r2SCAN+rVV10 predicts that Ge$_{0.26}$As$_{0.38}$Se$_{0.36}$ glass (remark: a learned potential made the glass; this method failed its lab check; its conductivities tend to be low) has an Allen–Feldman thermal conductivity κ$_{AF}$ at T = 600 K of 0.170 W/(m K).
r2SCAN+rVV10 gives Al$_{0.8}$Zr$_{0.2}$O$_{1.6}$ glass (remark: a learned potential made the glass; this method failed its lab check; its conductivities tend to be low) an Allen–Feldman thermal conductivity κ$_{AF}$ at T = 600 K of 1.63 W/(m K).
r2SCAN+rVV10 gives amorphous Si55Li33Y12 oxide (remark: a learned potential made the glass; this method failed its lab check; its conductivities tend to be low) an Allen–Feldman thermal conductivity κ$_{AF}$ at T = 100 K of 0.424 W/(m K), an Allen–Feldman thermal conductivity κ$_{AF}$ at T = 150 K of 0.593 W/(m K), an Allen–Feldman thermal conductivity κ$_{AF}$ at T = 200 K of 0.712 W/(m K), an Allen–Feldman thermal conductivity κ$_{AF}$ at T = 250 K of 0.797 W/(m K), an Allen–Feldman thermal conductivity κ$_{AF}$ at T = 400 K of 0.947 W/(m K) and an Allen–Feldman thermal conductivity κ$_{AF}$ at T = 500 K of 1.00 W/(m K).
r2SCAN+rVV10 predicts that amorphous C42B33H25 at 2.004 g/cm³ (remark: a learned potential made the glass; this method failed its lab check; its conductivities tend to be low) has an Allen–Feldman thermal conductivity κ$_{AF}$ at T = 100 K of 0.389 W/(m K), an Allen–Feldman thermal conductivity κ$_{AF}$ at T = 150 K of 0.659 W/(m K), an Allen–Feldman thermal conductivity κ$_{AF}$ at T = 200 K of 0.904 W/(m K), an Allen–Feldman thermal conductivity κ$_{AF}$ at T = 250 K of 1.11 W/(m K), an Allen–Feldman thermal conductivity κ$_{AF}$ at T = 400 K of 1.51 W/(m K) and an Allen–Feldman thermal conductivity κ$_{AF}$ at T = 500 K of 1.67 W/(m K).
r2SCAN+rVV10 predicts that HfAlO$_{x}$N$_{y}$ glass (Hf:Al = 60:40, O:N = 59:41) (remark: a learned potential made the glass; this method failed its lab check; its conductivities tend to be low) has an Allen–Feldman thermal conductivity κ$_{AF}$ at T = 100 K of 0.349 W/(m K), an Allen–Feldman thermal conductivity κ$_{AF}$ at T = 150 K of 0.496 W/(m K), an Allen–Feldman thermal conductivity κ$_{AF}$ at T = 200 K of 0.616 W/(m K), an Allen–Feldman thermal conductivity κ$_{AF}$ at T = 250 K of 0.709 W/(m K), an Allen–Feldman thermal conductivity κ$_{AF}$ at T = 400 K of 0.870 W/(m K) and an Allen–Feldman thermal conductivity κ$_{AF}$ at T = 500 K of 0.923 W/(m K).
r2SCAN+rVV10 gives Zn$_{0.54}$In$_{0.22}$Sn$_{0.19}$Ga$_{0.05}$O$_{1.325}$ glass (remark: a learned potential made the glass; this method failed its lab check; its conductivities tend to be low) an Allen–Feldman thermal conductivity κ$_{AF}$ at T = 100 K of 0.459 W/(m K), an Allen–Feldman thermal conductivity κ$_{AF}$ at T = 150 K of 0.596 W/(m K), an Allen–Feldman thermal conductivity κ$_{AF}$ at T = 200 K of 0.688 W/(m K), an Allen–Feldman thermal conductivity κ$_{AF}$ at T = 250 K of 0.751 W/(m K), an Allen–Feldman thermal conductivity κ$_{AF}$ at T = 400 K of 0.846 W/(m K) and an Allen–Feldman thermal conductivity κ$_{AF}$ at T = 500 K of 0.873 W/(m K).
r2SCAN+rVV10 gives As–Se glass (40 at.% As and 60 at.% Se) (remark: a learned potential made the glass; this method failed its lab check; its conductivities tend to be low) an Allen–Feldman thermal conductivity κ$_{AF}$ at T = 100 K of 0.132 W/(m K), an Allen–Feldman thermal conductivity κ$_{AF}$ at T = 150 K of 0.141 W/(m K), an Allen–Feldman thermal conductivity κ$_{AF}$ at T = 200 K of 0.146 W/(m K), an Allen–Feldman thermal conductivity κ$_{AF}$ at T = 250 K of 0.148 W/(m K), an Allen–Feldman thermal conductivity κ$_{AF}$ at T = 400 K of 0.150 W/(m K) and an Allen–Feldman thermal conductivity κ$_{AF}$ at T = 500 K of 0.151 W/(m K).
r2SCAN+rVV10 predicts that LaHfBaO$_{x}$N$_{y}$ glass (La:Hf:Ba = 49:26:25, O:N = 87:13) (remark: a learned potential made the glass; this method failed its lab check; its conductivities tend to be low) has an Allen–Feldman thermal conductivity κ$_{AF}$ at T = 100 K of 0.387 W/(m K), an Allen–Feldman thermal conductivity κ$_{AF}$ at T = 150 K of 0.493 W/(m K), an Allen–Feldman thermal conductivity κ$_{AF}$ at T = 200 K of 0.563 W/(m K), an Allen–Feldman thermal conductivity κ$_{AF}$ at T = 250 K of 0.609 W/(m K), an Allen–Feldman thermal conductivity κ$_{AF}$ at T = 400 K of 0.676 W/(m K) and an Allen–Feldman thermal conductivity κ$_{AF}$ at T = 500 K of 0.695 W/(m K).
r2SCAN+rVV10 predicts that In$_{0.41}$Sn$_{0.23}$Zn$_{0.22}$W$_{0.14}$O$_{1.715}$ glass (remark: a learned potential made the glass; this method failed its lab check; its conductivities tend to be low) has an Allen–Feldman thermal conductivity κ$_{AF}$ at T = 100 K of 0.410 W/(m K), an Allen–Feldman thermal conductivity κ$_{AF}$ at T = 150 K of 0.534 W/(m K), an Allen–Feldman thermal conductivity κ$_{AF}$ at T = 200 K of 0.618 W/(m K), an Allen–Feldman thermal conductivity κ$_{AF}$ at T = 250 K of 0.676 W/(m K), an Allen–Feldman thermal conductivity κ$_{AF}$ at T = 400 K of 0.764 W/(m K) and an Allen–Feldman thermal conductivity κ$_{AF}$ at T = 500 K of 0.790 W/(m K).
r2SCAN+rVV10 gives Al$_{0.5}$Sc$_{0.5}$O$_{1.5}$ glass (remark: a learned potential made the glass; this method failed its lab check; its conductivities tend to be low) an Allen–Feldman thermal conductivity κ$_{AF}$ at T = 100 K of 0.559 W/(m K), an Allen–Feldman thermal conductivity κ$_{AF}$ at T = 150 K of 0.856 W/(m K), an Allen–Feldman thermal conductivity κ$_{AF}$ at T = 200 K of 1.07 W/(m K), an Allen–Feldman thermal conductivity κ$_{AF}$ at T = 250 K of 1.23 W/(m K), an Allen–Feldman thermal conductivity κ$_{AF}$ at T = 400 K of 1.48 W/(m K) and an Allen–Feldman thermal conductivity κ$_{AF}$ at T = 500 K of 1.56 W/(m K).
r2SCAN+rVV10 predicts that amorphous Sn75Ga16In9 oxide (remark: a learned potential made the glass; this method failed its lab check; its conductivities tend to be low) has an Allen–Feldman thermal conductivity κ$_{AF}$ at T = 100 K of 0.419 W/(m K), an Allen–Feldman thermal conductivity κ$_{AF}$ at T = 150 K of 0.559 W/(m K), an Allen–Feldman thermal conductivity κ$_{AF}$ at T = 200 K of 0.658 W/(m K), an Allen–Feldman thermal conductivity κ$_{AF}$ at T = 250 K of 0.727 W/(m K), an Allen–Feldman thermal conductivity κ$_{AF}$ at T = 400 K of 0.838 W/(m K) and an Allen–Feldman thermal conductivity κ$_{AF}$ at T = 500 K of 0.872 W/(m K).
r2SCAN+rVV10 predicts that Ge$_{0.42}$Sb$_{0.27}$Te$_{0.31}$ glass (remark: a learned potential made the glass; this method failed its lab check; its conductivities tend to be low) has an Allen–Feldman thermal conductivity κ$_{AF}$ at T = 100 K of 0.156 W/(m K), an Allen–Feldman thermal conductivity κ$_{AF}$ at T = 150 K of 0.164 W/(m K), an Allen–Feldman thermal conductivity κ$_{AF}$ at T = 200 K of 0.167 W/(m K), an Allen–Feldman thermal conductivity κ$_{AF}$ at T = 250 K of 0.168 W/(m K), an Allen–Feldman thermal conductivity κ$_{AF}$ at T = 400 K of 0.170 W/(m K) and an Allen–Feldman thermal conductivity κ$_{AF}$ at T = 500 K of 0.170 W/(m K).